First-principles data

- TiN (R3m, rhombohedral): SCAN volume of the conventional unit cell (hexagonal axes, Z = 6) 115.2 Å³, volume per atom 9.600 Å³
- Ba₂Sb (I4/mmm, tetragonal): HSE06 hybrid DFT volume of the conventional unit cell 520.8 Å³, number of atoms in the cell 12